Calculated properties

CdHgZn2Te4 [I-4, tetragonal] by GGA-PBEsol -> minimum optical phonon frequency ω_min at the Γ point (imaginary modes negative) 33.25 cm^-1
CdBe2S3 [Cc, monoclinic] by HSE -> average volume per atom 17 Å3/atom
Ba6PtCu [R-3, rhombohedral] by r²SCAN -> E_f -0.3 eV atom⁻¹
AuGaO2 [R-3m], temperature: 300 by r²SCAN -> r2SCAN-BTE phonon thermal conductivity at room temperature, maximised over all directions 27.95 W m⁻¹ K⁻¹, mean κ_lat at room temperature with no phonon–isotope scattering (r2SCAN phonon BTE) 22.83 W m⁻¹ K⁻¹, four-phonon contribution to the total scattering rate of heat-carrying phonons at room temperature (BTE, r2SCAN) 13.6 %, phonon mean free path at 50% cumulative lattice thermal conductivity at room temperature (BTE, r2SCAN) 60.2 nm, κL along a at room temperature (BTE, r2SCAN) 20.09 W m⁻¹ K⁻¹, κ_lat,b (300 K, BTE, r2SCAN) 20.09 W m⁻¹ K⁻¹
cubic Laves phase SrPd2, (100)-oriented surface, top layer half a plane of Pd, then Sr by r²SCAN -> E_surf 1.1 J m⁻²
melt-quenched amorphous 52.5Al2O3·16.9B2O3·18.6SiO2·11.9CaO by r2SCAN+rVV10 (remark: a learned potential made the glass) -> average BEC of Al 2.75 e, average BEC of B 2.13 e, average BEC of Ca 2.42 e, average BEC of O -1.74 e, average BEC of Si 3.11 e
CrPd12Sn3 [P4/mmm, tetragonal] by r²SCAN -> dNN(Cr–Pd) 2.75 Å, distance between nearest palladium atoms 2.75 Å, dNN(Pd–Sn) 2.82 Å
YAgSi2 [Cmcm, orthorhombic] by r²SCAN -> Y 4d PDOS at EF (states/eV/Y atom) 0.34, Ag 4d PDOS at EF (states/eV/Ag atom) 0.046, Si 3p PDOS at EF (states/eV/Si atom) 0.19
NbO2 [P21/c, monoclinic] by r²SCAN -> avg. Bader charge (Nb) 2.50 e, avg. Bader charge (O) -1.25 e
La3ZnGa2 [P4/mmm, tetragonal] by r²SCAN -> avg. Bader charge (La) 1.19 e, avg. Bader charge (Zn) -1.04 e, avg. Bader charge (Ga) -1.26 e
NaP4N7 [C2/c, monoclinic], temp. 300 K by r²SCAN -> ω at 50% κph accumulation (100 nm grains) 141 cm^-1, ω at 90% κph accumulation (100 nm grains) 418 cm^-1
AgRhIO6 [P-31c, trigonal] by r²SCAN -> ρ × λ (worst axis) 102 ×10⁻¹⁶ Ω m², spin polarization of the current -96 %
BaSrZnAs2 [Cmc21, orthorhombic] by HSE06 + spin-orbit coupling -> undoped Seebeck coefficient at 600 K -279 μV K⁻¹, undoped Seebeck coefficient at 900 K -200 μV K⁻¹
BaNb2O6 [Pbam, orthorhombic], W at the Nb position (W_Nb) by r2SCAN with HSE06 band edges (remark: further charges may be stable) -> unpaired electron count at charge +1 0.00, unpaired electron count at charge 0 1
Cu2AlBSe4 [I-4, tetragonal] by r²SCAN -> average volume per atom 19 Å3/atom
Hf3TiO8 [P-4m2], on the lattice of Hf3ZrO8 by r²SCAN -> harmonic mean of the directional hole effective masses 1.516 m₀
LaNiPdAs2 [I-4m2, tetragonal], (110) biaxial strain, ε = +1.5% by rev-vdW-DF2 -> minimum optical phonon frequency ω_min at the Γ point (imaginary modes negative) -45.93 cm^-1
Y2Ni2Cu3 [C2/m, monoclinic] by r²SCAN -> interband contribution to ε2 at 0.5 eV 86, interband contribution to ε2 at 0.75 eV 54, interband contribution to ε2 at 1 eV 34, interband contribution to ε2 at 1.25 eV 30, interband contribution to ε2 at 1.5 eV 24, interband contribution to ε2 at 2 eV 19
AgScMo2O8 [P-3m1, trigonal] by r²SCAN -> average volume per atom 16 Å3/atom
cubic Ti2C, (100)-oriented surface by r²SCAN -> E_surf 2.1 J m⁻²
Mg4RhBi [C2/c, monoclinic] by r²SCAN -> interband contribution to ε2 at 0.5 eV 32, interband contribution to ε2 at 0.75 eV 30, interband contribution to ε2 at 1 eV 19, interband contribution to ε2 at 1.25 eV 15, interband contribution to ε2 at 1.5 eV 19, interband contribution to ε2 at 2 eV 19
a-Al2O3 covered by crystalline MoNi, interfacial oxygen 7 nm⁻² by r²SCAN (remark: a learned potential made the glass; this method failed its lab check) -> gate electrode EWF 5.245 eV
BaCO3 [R3m] by r²SCAN (remark: signs depend on the cell's orientation) -> electro-optic coefficient r22 -2.80 pm/V, electro-optic coefficient r33 2.18 pm/V, electro-optic coefficient r13 -0.80 pm/V, electro-optic coefficient r51 -0.47 pm/V
ScInSe2 [R3m, rhombohedral], Se on the In site (Se_In) by r2SCAN+rVV10 with HSE06 band edges -> (-1/0) level relative to the valence band maximum 0.00 eV, (-1/0) level's depth below the conduction band minimum 0.39 eV
kesterite-type Cu2ZnGeSe4, holes by HSE06 + spin-orbit coupling -> maximum S²σ/τ at room temperature 10 ×10¹⁰ W/(m K² s), maximum S²σ/τ at 600 K 35 ×10¹⁰ W/(m K² s), maximum S²σ/τ at 900 K 64 ×10¹⁰ W/(m K² s)
Pd12Cu6Au [R-3, rhombohedral] by r²SCAN -> Pd 4d PDOS at EF (states/eV/Pd atom) 1.33, Cu 3d PDOS at EF (states/eV/Cu atom) 0.33, Au 5d PDOS at EF (states/eV/Au atom) 0.34
BiCrO4 [Cmcm, orthorhombic] by HSE -> calculated smallest valence-to-conduction band separation at the same k-point 2.28 eV, calculated SOC-corrected band gap 2.30 eV
Nb2MnSi2 [P4/mbm, tetragonal] by r²SCAN -> distance between nearest silicon atoms 2.37 Å, dNN(Mn–Si) 2.55 Å, dNN(Nb–Si) 2.55 Å
zinc-blende BN, complex formed by Be at the B position and O at the N position (Be_B–O_N) by r²SCAN (remark: at or just beyond a band edge in HSE06) -> (-2/0) level relative to the valence band maximum 5.42 eV
BaZnP2O7 [P-1, triclinic], H interstitial defect (H_i) by DD-RSH-CAM -> (-1/+1) level relative to the valence band maximum 6.23 eV, (-1/+1) level's depth below the conduction band minimum 2.74 eV
YbAl2As2O7 [R32, rhombohedral] by r2SCAN shifted to the HSE06 gap -> refractive index in the long-wavelength limit 1.88, electronic contribution to the dielectric constant 3.55, index of refraction at 589 nm 2.16, optical anisotropy Δn in the long-wavelength limit 0.032, birefringence Δn at 589 nm 0.099, photon energy at which the direct absorption coefficient reaches 1 μm⁻¹ 2.28 eV
K2LiBO3 [C2] by r²SCAN -> second-order elastic constant C46 -0.3 GPa